Calculated properties

| Crystal | Space group | Functional | Result | observed |
|---|---|---|---|---|
| ScNiSrSe₃ | Cmcm, #63 | r2SCAN | E above hull 65 meV per atom; cohesive energy E_c 4.63 eV atom⁻¹; electronic DOS g(E_F) 0.25 per eV per atom; Sommerfeld constant without mass enhancement 3.54 mJ/(mol K²); density 5.28 g/cc | - |
| V3Sn | Pm-3n | r2SCAN | E above hull 0.0 meV per atom; cohesive energy E_c 4.47 eV atom⁻¹; electronic DOS g(E_F) 0.18 per eV per atom; Sommerfeld constant without mass enhancement 1.68 mJ/(mol K²); density 7.10 g/cc; ΔE_f with SOC -0.147 eV atom⁻¹ | formation enthalpy -66.9 kJ/mol (cubic, 298 K) |
| RhSe₂ (rhodium diselenide) | Pnma, #62 | r2SCAN | E above hull 0.0 meV per atom; cohesive energy E_c 4.02 eV atom⁻¹; electronic DOS g(E_F) 0.16 per eV per atom; Sommerfeld constant without mass enhancement 1.11 mJ/(mol K²); density 7.34 g/cc | RhSe2 (pyrite, Pa-3): density 8.012 g/cm³ (powder, X-ray density) |
| AuAgMgSr | R3m, #160 | r2SCAN | E above hull 38 meV per atom; cohesive energy E_c 2.93 eV atom⁻¹; electronic DOS g(E_F) 0.43 per eV per atom; Sommerfeld constant without mass enhancement 4.04 mJ/(mol K²); density 6.81 g/cc; ΔE_f with SOC -0.490 eV atom⁻¹ | - |
| IrLaCa₂ | Cmcm, #63 | r2SCAN+rVV10 | E above hull 7 meV per atom; cohesive energy E_c 4.46 eV atom⁻¹; electronic DOS g(E_F) 0.46 per eV per atom; Sommerfeld constant without mass enhancement 4.32 mJ/(mol K²); density 5.50 g/cc; ΔE_f with SOC -0.374 eV atom⁻¹ | - |
| Sc₄AuC₂Bi | P6̄m2, #187 | r2SCAN | E above hull 15 meV per atom; cohesive energy E_c 5.37 eV atom⁻¹; electronic DOS g(E_F) 0.40 per eV per atom; Sommerfeld constant without mass enhancement 7.44 mJ/(mol K²); density 7.11 g/cc; ΔE_f with SOC -0.739 eV atom⁻¹ | - |
| GaFe₈Zr₃ | R3m, #160 | r2SCAN | E above hull 57 meV per atom; cohesive energy E_c 4.94 eV atom⁻¹; electronic DOS g(E_F) 0.56 per eV per atom; Sommerfeld constant without mass enhancement 15.8 mJ/(mol K²); density 7.63 g/cc | - |
| Al₅PtNiBa | Imm2, #44 | r2SCAN | E above hull 18 meV per atom; cohesive energy E_c 4.46 eV atom⁻¹; electronic DOS g(E_F) 0.28 per eV per atom; Sommerfeld constant without mass enhancement 5.20 mJ/(mol K²); density 5.69 g/cc; ΔE_f with SOC -0.668 eV atom⁻¹ | - |
| PtNiS₄ | P2/m, #10 | r2SCAN+rVV10 | E above hull 84 meV per atom; cohesive energy E_c 4.26 eV atom⁻¹; electronic DOS g(E_F) 0.03 per eV per atom; Sommerfeld constant without mass enhancement 0.42 mJ/(mol K²); density 5.69 g/cc; ΔE_f with SOC -0.370 eV atom⁻¹ | - |
| HfNb2Be9 | R-3m | r2SCAN | E above hull 0.0 meV per atom; cohesive energy E_c 4.71 eV atom⁻¹; electronic DOS g(E_F) 0.32 per eV per atom; Sommerfeld constant without mass enhancement 9.1 mJ/(mol K²); density 5.68 g/cc; ΔE_f with SOC -0.258 eV atom⁻¹ | - |
| Mo₂Ce₂C₃ | C2/m, #12 | r2SCAN | E above hull 0.0 meV per atom; cohesive energy E_c 6.37 eV atom⁻¹; electronic DOS g(E_F) 0.66 per eV per atom; Sommerfeld constant without mass enhancement 10.85 mJ/(mol K²); density 7.94 g/cc | - |
| Sn₂Ag₂LaCa₂ | R3̄m, #166 | r2SCAN | E above hull 82 meV per atom; cohesive energy E_c 3.48 eV atom⁻¹; electronic DOS g(E_F) 0.37 per eV per atom; Sommerfeld constant without mass enhancement 6.09 mJ/(mol K²); density 5.81 g/cc; ΔE_f with SOC -0.570 eV atom⁻¹ | - |
| Au₄CuSr₂Ge₃ | P4̄m2, #115 | r2SCAN | E above hull 18 meV per atom; cohesive energy E_c 3.77 eV atom⁻¹; electronic DOS g(E_F) 0.34 per eV per atom; Sommerfeld constant without mass enhancement 7.9 mJ/(mol K²); density 9.84 g/cc; ΔE_f with SOC -0.510 eV atom⁻¹ | - |
| Ag₂IrMg₆ | P3̄m1, #164 | r2SCAN | E above hull 100 meV per atom; cohesive energy E_c 2.73 eV atom⁻¹; electronic DOS g(E_F) 0.36 per eV per atom; Sommerfeld constant without mass enhancement 7.74 mJ/(mol K²); density 5.59 g/cc; ΔE_f with SOC -0.150 eV atom⁻¹ | - |
| Mn₁₂Tb₂P₇ | P6̄, #174 | r2SCAN | E above hull 0.0 meV per atom; electronic DOS g(E_F) 0.53 per eV per atom; Sommerfeld constant without mass enhancement 26.0 mJ/(mol K²); density 6.67 g/cc; total moment (4f moments not included) 0.00 μB per formula unit | - |
| LaSe₃ | Cmcm, #63 | r2SCAN+rVV10 | E above hull 85 meV per atom; cohesive energy E_c 4.53 eV atom⁻¹; electronic DOS g(E_F) 0.18 per eV per atom; Sommerfeld constant without mass enhancement 1.68 mJ/(mol K²); density 6.14 g/cc | - |
| Zn₅AuCu₂ | Fmmm, #69 | r2SCAN | E above hull 41 meV per atom; cohesive energy E_c 2.43 eV atom⁻¹; electronic DOS g(E_F) 0.22 per eV per atom; Sommerfeld constant without mass enhancement 4.24 mJ/(mol K²); density 9.90 g/cc; ΔE_f with SOC -0.117 eV atom⁻¹ | - |
| Ag₄Pt₂Ba₃ | C2/m, #12 | r2SCAN | E above hull 40 meV per atom; cohesive energy E_c 3.68 eV atom⁻¹; electronic DOS g(E_F) 0.32 per eV per atom; Sommerfeld constant without mass enhancement 6.66 mJ/(mol K²); density 8.17 g/cc; ΔE_f with SOC -0.434 eV atom⁻¹ | - |
| In₂Ir₂RhMgY₃ | Amm2, #38 | r2SCAN | E above hull 13 meV per atom; cohesive energy E_c 5.06 eV atom⁻¹; electronic DOS g(E_F) 0.62 per eV per atom; Sommerfeld constant without mass enhancement 13.05 mJ/(mol K²); density 8.87 g/cc; ΔE_f with SOC -0.766 eV atom⁻¹ | - |
| PbAuLa | P6₃/mmc, #194 | r2SCAN | E above hull 101 meV per atom; cohesive energy E_c 4.17 eV atom⁻¹; electronic DOS g(E_F) 0.18 per eV per atom; Sommerfeld constant without mass enhancement 1.32 mJ/(mol K²); density 10.82 g/cc; ΔE_f with SOC -0.791 eV atom⁻¹ | - |
| U2Cu2As3O | P4/nmm | r2SCAN | E above hull 0.0 meV per atom; cohesive energy E_c 5.01 eV atom⁻¹; electronic DOS g(E_F) 0.48 per eV per atom; Sommerfeld constant without mass enhancement 8.96 mJ/(mol K²); density 10.02 g/cc; ΔE_f with SOC -1.239 eV atom⁻¹ | - |
| In₄Mg₃Sr₂ | Cmce, #64 | r2SCAN | E above hull 68 meV per atom; cohesive energy E_c 2.39 eV atom⁻¹; electronic DOS g(E_F) 0.52 per eV per atom; Sommerfeld constant without mass enhancement 11.07 mJ/(mol K²); density 4.69 g/cc | - |
| Ba2Sr6Mg | P-6m2 | r2SCAN | E above hull 72 meV per atom; cohesive energy E_c 1.79 eV atom⁻¹; electronic DOS g(E_F) 0.60 per eV per atom; Sommerfeld constant without mass enhancement 12.78 mJ/(mol K²); density 2.74 g/cc | - |
| ZrCoCuIn | F-43m | r2SCAN | E above hull 35 meV per atom; cohesive energy E_c 4.43 eV atom⁻¹; electronic DOS g(E_F) 0.38 per eV per atom; Sommerfeld constant without mass enhancement 3.56 mJ/(mol K²); density 8.47 g/cc | - |
| Sc6Fe | Pnma | r2SCAN | E above hull 106 meV per atom; cohesive energy E_c 4.05 eV atom⁻¹; electronic DOS g(E_F) 0.77 per eV per atom; Sommerfeld constant without mass enhancement 12.67 mJ/(mol K²); density 3.39 g/cc | - |
| GaAuTi | Cmcm, #63 | r2SCAN | E above hull 69 meV per atom; cohesive energy E_c 4.07 eV atom⁻¹; electronic DOS g(E_F) 0.38 per eV per atom; Sommerfeld constant without mass enhancement 2.64 mJ/(mol K²); density 10.66 g/cc; ΔE_f with SOC -0.436 eV atom⁻¹ | - |
| ZrScCSe | P6₃mc, #186 | r2SCAN | E above hull 45 meV per atom; cohesive energy E_c 6.34 eV atom⁻¹; electronic DOS g(E_F) 0.45 per eV per atom; Sommerfeld constant without mass enhancement 4.24 mJ/(mol K²); density 5.75 g/cc | - |
| AuNbZrHf | P4mm, #99 | r2SCAN | E above hull 54 meV per atom; cohesive energy E_c 5.77 eV atom⁻¹; electronic DOS g(E_F) 0.91 per eV per atom; Sommerfeld constant without mass enhancement 8.56 mJ/(mol K²); density 11.77 g/cc; ΔE_f with SOC -0.311 eV atom⁻¹ | - |
| Au₂Cu₃Ge | Cmmm, #65 | r2SCAN | E above hull 74 meV per atom; cohesive energy E_c 3.70 eV atom⁻¹; electronic DOS g(E_F) 0.28 per eV per atom; Sommerfeld constant without mass enhancement 4.02 mJ/(mol K²); density 12.67 g/cc; ΔE_f with SOC 0.024 eV atom⁻¹ | - |
| AlNiBa | P2₁3, #198 | r2SCAN | E above hull 233 meV per atom; cohesive energy E_c 3.65 eV atom⁻¹; electronic DOS g(E_F) 0.73 per eV per atom; Sommerfeld constant without mass enhancement 5.19 mJ/(mol K²); density 4.86 g/cc | - |
| CuZrAs₂ | P4/nmm, #129 | r2SCAN | E above hull 44 meV per atom; cohesive energy E_c 4.51 eV atom⁻¹; electronic DOS g(E_F) 0.44 per eV per atom; Sommerfeld constant without mass enhancement 4.12 mJ/(mol K²); density 7.46 g/cc | - |
| FeLa₆Ge₂ | P6̄2m, #189 | r2SCAN | E above hull 51 meV per atom; cohesive energy E_c 4.47 eV atom⁻¹; electronic DOS g(E_F) 0.75 per eV per atom; Sommerfeld constant without mass enhancement 15.84 mJ/(mol K²); density 6.62 g/cc | - |